crystal & space group & system & functional & result \\
\hline
La2PdPtSi4 & Amm2 & - & r²SCAN & elastic stiffness constant C44 69.9 GPa; elastic stiffness constant C55 70.5 GPa; elastic stiffness constant C66 53.8 GPa \\
ordered Ba0.5Ca0.5Zn5 & Pmmm & - & r²SCAN & elastic stiffness constant C44 19.5 GPa; elastic stiffness constant C55 34.6 GPa; elastic stiffness constant C66 43.5 GPa \\
Cu6MgO8 & Fm-3m & neutral Mg interstitial (Mg_i), 30-atom supercell, elemental reference states & PET-OMAD-S (machine-learned potential) & formation energy E_f -1.2 eV \\
MnCu2AgS4 & I-42m & - & HSE & theoretical band gap in one spin channel 3.30 eV \\
YbNaAs2O7 & C2 & - & r²SCAN & mean atoms-in-molecules (AIM) basin volume for Na 8.9 Å³; mean atoms-in-molecules (AIM) basin volume for Yb 12.4 Å³; mean atoms-in-molecules (AIM) basin volume for As 7.7 Å³; mean atoms-in-molecules (AIM) basin volume for O 16.8 Å³ \\
La4GePSe2 & P2/m & - & r2SCAN+rVV10 & electric field gradient Vzz at Ge 0.86 ×10²¹ V/m²; Ge-site field-gradient asymmetry parameter 0.28; Ge NQCC (absolute value) 4.06 MHz; highest nuclear quadrupole resonance frequency of germanium 0.672 MHz; electric field gradient Vzz at P 0.64 ×10²¹ V/m²; P-site field-gradient asymmetry parameter 0.61 \\
MgNiSb & Pnma & - & r²SCAN & avg. Bader charge (Mg) 1.59 e; avg. Bader charge (Ni) -0.56 e; avg. Bader charge (Sb) -1.03 e \\
CoSnO3 & R-3 & -3% uniaxial strain along [0001] & LDA+SOC & magnetic moment 0.6 μ_B/atom \\